Within DFT-r2SCAN, Al2GeTe (space group I-42d) is found to have a powder d of 60.1 pm/V, a largest d with pump and harmonic polarised alike of 82.2 pm/V and a Miller ratio of 0.082 pm/V.
cadmium indium selenide (space group No. 121) was studied in DFT-r2SCAN, where its powder d equals 34.3 pm/V, its largest d with pump and harmonic polarised alike equals 46.8 pm/V and its Miller ratio equals 0.176 pm/V.
Within DFT-r2SCAN, CaZrSi2O7 (space group C2) is found to have a powder d of 1.30 pm/V, a largest d with pump and harmonic polarised alike of 1.88 pm/V and a Miller ratio of 0.127 pm/V.
MgBe2Te3 (space group Cc) was studied in DFT-r2SCAN, where its powder d equals 8.08 pm/V, its largest d with pump and harmonic polarised alike equals 11.7 pm/V and its Miller ratio equals 0.055 pm/V.
Within DFT-r2SCAN, zirconium(IV) sulfide (space group No. 186) is found to have a powder d of 3.63 pm/V, a largest d with pump and harmonic polarised alike of 8.94 pm/V and a Miller ratio of 0.011 pm/V.
Se1 Te1 Zn2 (space group No. 8) was studied in DFT-r2SCAN, where its powder d equals 29.8 pm/V, its largest d with pump and harmonic polarised alike equals 43.0 pm/V and its Miller ratio equals 0.125 pm/V.
Within DFT-r2SCAN, the calcium magnesium arsenide Ca2MgAs2 (space group No. 36) is found to have a powder d of 7.65 pm/V, a largest d with pump and harmonic polarised alike of 13.3 pm/V and a Miller ratio of 0.025 pm/V.
CaAu2SnSe4 (space group I222) was studied in DFT-r2SCAN, where its powder d equals 12.7 pm/V, its largest d with pump and harmonic polarised alike equals 17.4 pm/V and its Miller ratio equals 0.053 pm/V.
lanthanum heptatantalate (space group No. 188) was studied in DFT-r2SCAN, where its powder d equals 0.30 pm/V, its largest d with pump and harmonic polarised alike equals 0.44 pm/V and its Miller ratio equals 0.004 pm/V.
Within DFT-r2SCAN, As1 Bi3 S6 (space group No. 36) is found to have a powder d of 63.3 pm/V, a largest d with pump and harmonic polarised alike of 139 pm/V and a Miller ratio of 0.055 pm/V.
Within DFT-r2SCAN, O7 Se1 Te1 Zn2 (space group No. 4) is found to have a powder d of 1.01 pm/V, a largest d with pump and harmonic polarised alike of 1.79 pm/V and a Miller ratio of 0.065 pm/V.
Within DFT-r2SCAN, the cadmium beryllium telluride CdBe4Te5 (space group No. 119) is found to have a powder d of 12.8 pm/V, a largest d with pump and harmonic polarised alike of 17.6 pm/V and a Miller ratio of 0.057 pm/V.